| Formula | Space group | expt. | Method | Result |
|---|---|---|---|---|
| MoAl4 | Cm, no. 8 | density = 4.287 g/cm³ (X-ray) | r2SCAN meta-GGA | hull distance 44 meV/atom; cohesive energy 4.26 eV/atom; N(E_F) 0.37 per eV per atom; γ_band 4.35 mJ/(mol K²); ρ 4.28 g cm⁻³ |
| Ti13Se24 | P-1 | - | r2SCAN meta-GGA | hull distance 0.0 meV/atom; cohesive energy 4.60 eV/atom; N(E_F) 0.41 per eV per atom; γ_band 35.9 mJ/(mol K²); ρ 5.11 g cm⁻³ |
| PdAuSe4 | C2/m, no. 12 | - | r2SCAN meta-GGA | hull distance 70 meV/atom; cohesive energy 3.08 eV/atom; N(E_F) 0.35 per eV per atom; γ_band 4.92 mJ/(mol K²); ρ 8.19 g cm⁻³; E_form (SOC) -0.140 eV/atom |
| PrCo2As2 | I4/mmm, no. 139 | - | r2SCAN meta-GGA | hull distance 65 meV/atom; N(E_F) 0.42 per eV per atom; γ_band 4.95 mJ/(mol K²); ρ 8.08 g cm⁻³; total magnetic moment without the 4f contribution 1.91 μB per formula unit |
| BaFe2Al9 | P6/mmm, no. 191 | density = 3.64 g/cm³ (single crystal, measured density) | r2SCAN meta-GGA | hull distance 0.0 meV/atom; cohesive energy 3.91 eV/atom; N(E_F) 0.46 per eV per atom; γ_band 13.1 mJ/(mol K²); ρ 3.76 g cm⁻³ |
| Li3CePa2Se6 | C2/m, no. 12 | - | r2SCAN meta-GGA | hull distance 43 meV/atom; cohesive energy 4.67 eV/atom; N(E_F) 0.33 per eV per atom; γ_band 9.2 mJ/(mol K²); ρ 6.27 g cm⁻³; E_form (SOC) -1.618 eV/atom |
| Nb4CoSi | P4/mcc, no. 124 | - | r2SCAN meta-GGA | hull distance 25 meV/atom; cohesive energy 6.20 eV/atom; N(E_F) 0.87 per eV per atom; γ_band 12.30 mJ/(mol K²); ρ 7.97 g cm⁻³ |
| Ni12Ga3As | P4/mmm | - | r2SCAN meta-GGA | hull distance 10 meV/atom; cohesive energy 4.45 eV/atom; N(E_F) 0.48 per eV per atom; γ_band 18.2 mJ/(mol K²); ρ 9.25 g cm⁻³ |
| Mg3PdAg2 | P-3m1, no. 164 | - | r2SCAN meta-GGA | hull distance 5 meV/atom; cohesive energy 2.87 eV/atom; N(E_F) 0.32 per eV per atom; γ_band 4.50 mJ/(mol K²); ρ 6.35 g cm⁻³ |
| SrRhCu2 | R-3m, no. 166 | - | r2SCAN meta-GGA | hull distance 40 meV/atom; cohesive energy 3.89 eV/atom; N(E_F) 0.50 per eV per atom; γ_band 4.72 mJ/(mol K²); ρ 6.59 g cm⁻³ |
| Zr6NiSi2 | P-62m, no. 189 | - | r2SCAN meta-GGA | hull distance 63 meV/atom; cohesive energy 5.94 eV/atom; N(E_F) 0.97 per eV per atom; γ_band 20.61 mJ/(mol K²); ρ 6.32 g cm⁻³ |
| CoPt9Zn2 | P4/mmm, no. 123 | - | r2SCAN meta-GGA | hull distance 0.0 meV/atom; cohesive energy 5.19 eV/atom; N(E_F) 0.72 per eV per atom; γ_band 20.4 mJ/(mol K²); ρ 18.38 g cm⁻³; E_form (SOC) -0.271 eV/atom |
| C16H22Fe3N2O20P4 | P-1 | - | r2SCAN+rVV10 | hull distance 190 meV/atom; cohesive energy 4.91 eV/atom; N(E_F) 0.15 per eV per atom; γ_band 23.4 mJ/(mol K²); ρ 2.18 g cm⁻³ |
| Sc2Pd2Al | C2/c, no. 15 | - | r2SCAN meta-GGA | hull distance 55 meV/atom; cohesive energy 4.81 eV/atom; N(E_F) 0.59 per eV per atom; γ_band 7.00 mJ/(mol K²); ρ 6.02 g cm⁻³ |
| Sc4NiIn3 | P4/mmm, no. 123 | - | r2SCAN meta-GGA | hull distance 37 meV/atom; cohesive energy 4.03 eV/atom; N(E_F) 0.53 per eV per atom; γ_band 10.00 mJ/(mol K²); ρ 5.86 g cm⁻³ |
| Hf2Ir3In2 | R-3m | - | r2SCAN meta-GGA | hull distance 0.0 meV/atom; cohesive energy 6.33 eV/atom; N(E_F) 0.25 per eV per atom; γ_band 4.13 mJ/(mol K²); ρ 14.66 g cm⁻³; E_form (SOC) -0.769 eV/atom |
| NiAlSi | R-3m, no. 166 | - | r2SCAN meta-GGA | hull distance 60 meV/atom; cohesive energy 4.77 eV/atom; N(E_F) 0.29 per eV per atom; γ_band 2.04 mJ/(mol K²); ρ 4.58 g cm⁻³ |
| Ti4WZn3 | P4/mmm, no. 123 | - | r2SCAN meta-GGA | hull distance 22 meV/atom; cohesive energy 4.08 eV/atom; N(E_F) 0.58 per eV per atom; γ_band 10.88 mJ/(mol K²); ρ 7.59 g cm⁻³; E_form (SOC) -0.187 eV/atom |
| Sc3Zr2Ag3 | Immm, no. 71 | - | r2SCAN meta-GGA | hull distance 52 meV/atom; cohesive energy 4.16 eV/atom; N(E_F) 0.96 per eV per atom; γ_band 18.16 mJ/(mol K²); ρ 6.37 g cm⁻³ |
| Ti3CO | C2/c, no. 15 | - | r2SCAN meta-GGA | hull distance 70 meV/atom; cohesive energy 6.47 eV/atom; N(E_F) 0.59 per eV per atom; γ_band 7.00 mJ/(mol K²); ρ 4.89 g cm⁻³ |
| Zr3AlCN | P-3m1, no. 164 | - | r2SCAN meta-GGA | hull distance 74 meV/atom; cohesive energy 6.65 eV/atom; N(E_F) 0.38 per eV per atom; γ_band 5.34 mJ/(mol K²); ρ 5.85 g cm⁻³ |
| AlCr4S8 | F-43m, no. 216 | - | r2SCAN meta-GGA | hull distance 21 meV/atom; cohesive energy 4.20 eV/atom; N(E_F) 0.70 per eV per atom; γ_band 21.3 mJ/(mol K²); ρ 3.39 g cm⁻³ |
| KLi4Cu3Cl12 | Im-3 | - | r2SCAN meta-GGA | hull distance 45 meV/atom; cohesive energy 3.08 eV/atom; N(E_F) 0.71 per eV per atom; γ_band 33.2 mJ/(mol K²); ρ 2.80 g cm⁻³ |
| telluronevskite (Bi3TeSe2) | - | - | r2SCAN+rVV10 | hull distance 9 meV/atom; cohesive energy 2.91 eV/atom; N(E_F) 0.05 per eV per atom; γ_band 0.66 mJ/(mol K²); ρ 7.97 g cm⁻³; E_form (SOC) -0.247 eV/atom |
| ZrRh4Zn2Al | P4/mmm | - | r2SCAN meta-GGA | hull distance 0.0 meV/atom; cohesive energy 5.11 eV/atom; N(E_F) 0.24 per eV per atom; γ_band 4.56 mJ/(mol K²); ρ 9.62 g cm⁻³ |
| TcAl12 | Im-3, no. 204 | - | r2SCAN meta-GGA | hull distance 0.0 meV/atom; cohesive energy 3.97 eV/atom; N(E_F) 0.21 per eV per atom; γ_band 6.5 mJ/(mol K²); ρ 3.35 g cm⁻³ |
| SrNi2Cu3 | Cmcm, no. 63 | - | r2SCAN meta-GGA | hull distance 27 meV/atom; cohesive energy 3.81 eV/atom; N(E_F) 0.69 per eV per atom; γ_band 9.78 mJ/(mol K²); ρ 6.97 g cm⁻³ |
| Ta3WMo | P-1, no. 2 | - | r2SCAN meta-GGA | hull distance 27 meV/atom; cohesive energy 7.61 eV/atom; N(E_F) 0.81 per eV per atom; γ_band 9.50 mJ/(mol K²); ρ 16.06 g cm⁻³; E_form (SOC) -0.113 eV/atom |
| Y3Mg3Ag2Zn | P-62m, no. 189 | - | r2SCAN meta-GGA | hull distance 7 meV/atom; cohesive energy 3.04 eV/atom; N(E_F) 0.68 per eV per atom; γ_band 14.49 mJ/(mol K²); ρ 4.94 g cm⁻³ |
| LaRhCuAl2 | P4/nmm, no. 129 | - | r2SCAN meta-GGA | hull distance 29 meV/atom; cohesive energy 4.78 eV/atom; N(E_F) 0.52 per eV per atom; γ_band 6.15 mJ/(mol K²); ρ 6.39 g cm⁻³ |
| Fe4Rh | I4/mmm | - | r2SCAN meta-GGA | hull distance 0.0 meV/atom; cohesive energy 4.95 eV/atom; N(E_F) 0.39 per eV per atom; γ_band 4.60 mJ/(mol K²); ρ 8.72 g cm⁻³ |
| MgMnPt2 | P4/mmm, no. 123 | - | r2SCAN meta-GGA | hull distance 24 meV/atom; cohesive energy 4.89 eV/atom; N(E_F) 0.26 per eV per atom; γ_band 2.40 mJ/(mol K²); ρ 12.87 g cm⁻³; E_form (SOC) -0.781 eV/atom |